tetragonal KNaNdTaO5 [P4/nmm, no. 129], K vacancy, in the growth that favours it most
functional: r2SCAN with HSE06 band edges
remark: further charges may be stable
formation energy with Fermi level in mid gap: 0.12 eV

monoclinic LiGeTaO5 [C2/c, no. 15]
functional: DFT (r2SCAN)
density: 5.64 g/cm³
energy above competing phases: 8 meV/atom
cohesive energy: 5.97 eV/atom

NiSi on AlGaN2(0001)
functional: DFT (r2SCAN)
interface energy: 1.50 J/m²

orthorhombic AcTeCl [Pnma, no. 62]
functional: r2SCAN+rVV10 shifted to the HSE06 gap
refractive index at 589 nm (along a): 2.72
refractive index at 589 nm (along b): 2.71
refractive index at 589 nm (along c): 2.59

Ce2Te7O17Br2 [P2/c]
functional: DFT (r2SCAN)
formation energy: -1.60 eV per atom

cubic ErOH [F-43m, no. 216]
functional: DFT (PBEsol)
volume: 11.6 Å³ per atom

rhombohedral Ga3Al2P2Sb3 [R3m, no. 160], +4.5% shear strain between [11-20] and [1-100]
functional: DFT (r2SCAN)
lowest optical phonon at the zone centre (negative if imaginary): 37.31 cm⁻¹

Ru2CuAl3 [P4/mmm]
functional: SevenNet-l3i5 (machine-learned potential)
remark: without LO-TO splitting
highest zone-center phonon: 387 cm⁻¹

monoclinic CuCd2InSe4 [Cm, no. 8], +2% biaxial strain in the (010) plane, other dimensions held
functional: DFT (r2SCAN)
lowest optical phonon at the zone centre (negative if imaginary): 40.03 cm⁻¹

dugganite-type Pb3Mn3(TeO6)(PO4)2
functional: r2SCAN+U
formation energy: -2.00 eV per atom

cubic Ca4Te3O [Pm-3m, no. 221]
functional: MS1
volume: 29.6 Å³ per atom

cubic TiRuRhAl [F-43m, no. 216]
functional: DFT-LDA
lowest optical phonon at the zone centre (negative if imaginary): 241.1 cm⁻¹

trigonal Bi2Sb4Te9 [P3m1, no. 156], Sn substituting for Sb (site 2 of 4), 1 in 12
functional: HSE06+D3(BJ)
remark: doubtful: it includes the strain energy of another functional's geometry
substitution energy: -0.17 eV

melt-quenched amorphous Ge26Se52Te22
functional: r2SCAN+rVV10
remark: a learned potential made the glass; its conductivities tend to be high
Cahill-Pohl minimum thermal conductivity at 300 K: 0.23 W/(m K)
Cahill-Pohl minimum thermal conductivity at high temperature: 0.23 W/(m K)
longitudinal speed of sound: 2.06 km/s
transverse speed of sound: 1.11 km/s

rhombohedral YSc2In2N5 [R3m, no. 160], +1.5% uniaxial strain along [0001]
functional: DFT (PBEsol)
hole mass (harmonic mean over directions): 0.413 m_e
energy relative to the unstrained cell: 2.678 meV/atom
uniaxial stress, positive in tension: 4.833 GPa

ordered Hf0.5Zr0.5O2 [Pc, no. 7], Zr vacancy neighboring a H interstitial defect, an ordered alloy
functional: DFT (r2SCAN)
remark: v_Zr–H_i(-5) may not be converged
metastable transition level above valence band (-4/-5): 3.48 eV

tetragonal V2MoGe2 [P4/mbm, no. 127]
functional: hybrid DFT (HSE06)
bulk modulus: 205 GPa

orthorhombic Ba2WO5 [Pnma, no. 62], neutral W vacancy, W-rich
functional: DFT (r2SCAN)
unrelaxed formation energy: 18.91 eV
change of net moment: 0.0 μB

rhombohedral ordered Mg2Sn0.5Ge0.5 [R-3m, no. 166], at 300 K
functional: DFT (r2SCAN)
lattice thermal conductivity (a): 5.9 W/(m K)
lattice thermal conductivity (b): 5.9 W/(m K)
lattice thermal conductivity (c): 5.3 W/(m K)

cubic RhIn2 [Fm-3m, no. 225], on the lattice of AuIn2
functional: BEEF-vdW
lowest optical phonon at the zone centre (negative if imaginary): 79.16 cm⁻¹

tetragonal Pd4ZnAl3 [I4/mmm, no. 139], (116) surface plane
functional: DFT (r2SCAN)
surface energy: 1.50 J/m²

double perovskite Ba2ScNbO6, (100) surface plane, top layer Ba2O2, then ScNbO4, from the bulk band edges
functional: DFT (r2SCAN)
surface ionization energy: 3.85 eV

tetrabasic lead sulfate (Pb5O4(SO4))
functional: DFT (r2SCAN)
gap slope with pressure: -33.0 meV/GPa
calculated gap slope with log volume: 0.90 eV
calculated least direct gap slope with log volume: 1.15 eV
hydrostatic bulk modulus: 27.3 GPa

triclinic BaCu2Sb2Se6 [P-1, no. 2]
functional: r2SCAN+rVV10
bulk over shear modulus: 1.50
longitudinal sound speed: 2.51 km/s
transverse sound speed: 1.49 km/s
mean sound speed: 1.65 km/s
Debye temperature: 158 K
minimum lattice thermal conductivity: 0.32 W/(m K)